When SnGeO4 (P21212, #18) is calculated with SevenNet-l3i5 (machine-learned potential), the unit cell volume (12 atoms) is 131.5 Å³. We ran r²SCAN on Ag2PbBr4 (Cmmm, #65) and found that its volume of the unit cell (14 atoms) is 404.2 Å³. When Al2Rh (C2/m, #12) is calculated with GGA-PBEsol, the unit cell volume is 171.6 Å³, the number of atoms in the cell is 12 and the volume per atom is 14.30 Å³. We ran SG4 on Li2ZnBrCl3 (Cm, #8) and found that its cell volume V (14 atoms) is 337.5 Å³. We ran r²SCAN+U on Sr10CuRu4O20 (I4/m) and found that its cell volume (70 atoms) is 961.8 Å³. When Mg2ZnC3N6 (C2/m, #12) is calculated with LDA, the volume of the conventional unit cell (24 atoms) is 250.5 Å³ and the volume per atom is 10.44 Å³. We ran LDA on C2HgN2Se2 (C2/m, #12) and found that its conventional cell volume (Z = 2) is 256.3 Å³ and its volume per atom is 18.31 Å³. We ran r²SCAN+D4 on Y3Cl7 (P3m1) and found that its cell volume V (Z = 1) is 305.7 Å³. When MgCu2F6 (P-31m, #162) is calculated with GGA-PBEsol, the unit cell volume (9 atoms) is 99.52 Å³ and the volume per atom is 11.06 Å³. When Rb3NiPb4 (Pmmn, #59) is calculated with GGA-PBE, the unit-cell volume is 658.2 Å³, the number of atoms in the cell is 16 and the volume per atom is 41.14 Å³. When FeAuSb4 (P2/m) is calculated with SevenNet-l3i5 (machine-learned potential), the unit cell volume (Z = 1) is 141.0 Å³. We ran GGA-PBEsol on Ba4GeP (P4/mmm, #123) and found that its unit cell volume (6 atoms) is 229.1 Å³. When Cs6K6Ge8Ta6Si4O45 (P1, #1) is calculated with r²SCAN, the unit cell volume (75 atoms) is 1186 Å³. When InZnAs2 (P2/m) is calculated with PET-OMat-S (machine-learned potential), the conventional cell volume (4 atoms) is 89.38 Å³. When In3GaNAs3 (R3m, #160) is calculated with HSE, the unit cell volume (hexagonal axes, Z = 3) is 578.4 Å³. When Hg2ZnSeTe2 (Imm2, #44) is calculated with PET-OMat-S (machine-learned potential), the conventional cell volume (Z = 2) is 386.4 Å³.